[r²SCAN] VOF3 [R-3]: cell volume (hexagonal axes) = 1373 Å³, number of atoms in the cell = 90
[TM] SrMg2SbBi [P3m1]: cell volume = 152.3 Å³, number of atoms in the cell = 5